zircon-type CeSiO4, yttrium incorporated on the cerium sublattice | r2SCAN with HSE06 band edges (remark: further charges may be stable) | emission FWHM at 300 K for electron capture in charge state 0 0.55 eV
InAl7N8 [Cm], Dy on In's site | HSE06 | emission FWHM at 300 K for electron capture in charge state +1 0.58 eV
ZnAl2O4 spinel, hydrogen interstitial | r2SCAN with HSE06 band edges | luminescence band width at 300 K for capture of a hole by the defect with charge -1 0.70 eV
LiSi2N3 [Cmc21], O on N's site, site 4a at 0 0.23 0.57 | r2SCAN with HSE06 band edges | luminescence band width at 300 K for capture of a hole by the defect with charge -1 0.90 eV
AgMgVO4 [No. 62], terbium incorporated on the silver sublattice | r2SCAN with HSE06 band edges (remark: further charges may be stable) | luminescence band width at 300 K for capture of a hole by the defect with charge +1 0.63 eV
HP3-SiS2, boron incorporated on the silicon sublattice | r2SCAN with HSE06 band edges (remark: further charges may be stable) | emission FWHM at 300 K for electron capture in charge state 0 0.47 eV
high-temperature clinoenstatite (MgSiO3) [C2/c], Li on Mg's site, site 4e at 0 0.74 0.25 | r2SCAN with HSE06 band edges (remark: further charges may be stable) | emission FWHM at 300 K for electron capture in charge state 0 0.84 eV
CsCdAsSe3 [No. 14], erbium incorporated on the cadmium sublattice | r2SCAN+rVV10 with HSE06 band edges | luminescence band width at 300 K for capture of a hole by the defect with charge -1 0.40 eV
C-type Y2O3, silicon incorporated on the oxygen sublattice | r2SCAN with HSE06 band edges | luminescence band width at 300 K for capture of a hole by the defect with charge +3 0.61 eV
wurtzite CdS [P63mc], N on S's site | HSE06 | emission FWHM at 300 K for electron capture in charge state 0 0.42 eV
ordered CdTe0.2S0.8 [No. 119], antisite sulfur on the cadmium sublattice, on the 4e position, fractional coordinates 0, 0, 0.19 | r2SCAN+rVV10 with HSE06 band edges | luminescence band width at 300 K for capture of a hole by the defect with charge -2 0.27 eV
anhydrite II (CaSO4), nitrogen incorporated on the oxygen sublattice, on the 8g position, fractional coordinates 0.17, 0.51, 0.25 | r2SCAN with HSE06 band edges (remark: further charges may be stable) | emission FWHM at 300 K for electron capture in charge state 0 0.90 eV